Calculated properties

| Crystal | Symmetry | Method | Result | measured |
|---|---|---|---|---|
| (NH4)2S2O5 | Pnma | r2SCAN+rVV10 | E_form -0.85 eV/atom | (NH4)2S2O5 (phase not stated): formation enthalpy -0.7706 eV/atom |
| HfNiGa4 | Cmcm | r2SCAN | unscreened free-carrier plasma energy ħω_p 3.80 eV; unscreened plasma energy (minimum over polarisation directions) 3.35 eV; energy of the lowest plasmon mode 15.10 eV; percentage of solar radiation absorbed by an opaque slab 38 %; visible light transmittance of a 10 nm film 13 %; width of the energy range where the principal components of Re ε differ in sign 0.00 eV | - |
| Rb2NaAuO | P4/mmm | SevenNet-l3i5+D3(BJ) (machine-learned potential) | E_form -0.76 eV/atom | - |
| HfVSn2O8 | Immm | vdW-DF2 | net spin moment 0.08 μ_B/atom | - |